First-principles data

Ti4CrWAl2Ga2 (P2/m), 2/2 superlattice by DFT-r2SCAN => net magnetic moment 0.3 μB per atom